antiperovskite Mn₃PtN (Pm-3m, cubic) by PBEsol => plasma energy (carriers by spin, each) 1.8 eV, states at Fermi level (carriers by spin, each) 0.59 per eV per atom, electron phonon coupling lambda (carriers by spin, each) 0.81, transport electron phonon coupling (carriers by spin, each) 0.81
Sr3Ga2Al4 (C2/m) by r2SCAN => mean interband ε2 from 800 to 2500 nm 24
RbErMgCl₆ (P-31c, trigonal) by r2SCAN+rVV10 (remark: 4f levels left out) => energy above hull 21 meV/atom, density 3.00 g/cm³
Ti₅V₂O₁₃ (P-1, triclinic) by r2SCAN+U => volume 10.5 Å³ per atom
Ba₃SnO (Imma, orthorhombic) by r2SCAN+rVV10 => elastic constant (C11) 81.1 GPa, elastic constant (C12) 23.9 GPa, elastic constant (C13) 22.5 GPa, elastic constant (C22) 77.3 GPa, elastic constant (C23) 25.9 GPa, elastic constant (C33) 77.5 GPa
SrPt₅ (P6/mmm, hexagonal), under biaxial strain of +1.2% in the (10-10) plane by PBEsol => lowest optical phonon at the zone centre (negative if imaginary) 59.35 cm⁻¹
ZrTiAl₆ (P-6m2, hexagonal) by HSE06 => density of states within about 0.2 eV of the Fermi level 0.421 states/eV per atom
TiP on β-Ga2O3(100) by r2SCAN => interface energy -0.56 J/m²
SrCaSnCl₆ (P4₂nm, tetragonal) by r2SCAN+rVV10 => quadrupole coupling size (Ca) 0.861 MHz, highest NQR line (Ca) 0.173 MHz, field gradient Vzz (Sn) 1.96 ×10²¹ V/m², field gradient's asymmetry (Sn) 0.63
CePd₂Ga₃ (P6/mmm, hexagonal) by r2SCAN => electrons per atom (filled shells, Ga 4s) 1.0, band centre from the Fermi level (filled shells, Ga 4s) -6.92 eV, electrons per atom (filled shells, Ga 4p) 2.2, band centre from the Fermi level (filled shells, Ga 4p) -3.37 eV
La₃YO₆ (R-3, rhombohedral), Mg atom occupying a La lattice site (MgLa) by r2SCAN with HSE06 band edges => unpaired electrons (charge +2) 1, unpaired electrons (charge +1) 0.00, unpaired electrons (charge 0) 1, unpaired electrons (charge -1) 0.00
ScPt2 (C2/m) by r2SCAN => absorption of a small sphere in water (400 to 700 nm) 12 μm²/μm³, absorption of a small sphere in water (700 to 1350 nm) 4.6 μm²/μm³